Calculated properties

Y$_{3}$Cu$_{6}$Sn$_{5}$ (Immm) / r²SCAN with the coupling to phonons / r2SCAN Sommerfeld coefficient 10.75 mJ/(mol K²)
Sc3S4 (Cmmm) / r²SCAN with the coupling to phonons / r2SCAN Sommerfeld coefficient 5.25 mJ/(mol K²)
Sc$_{2}$WC$_{2}$ (C2/c) / r²SCAN with the coupling to phonons / r2SCAN Sommerfeld coefficient 6.14 mJ/(mol K²)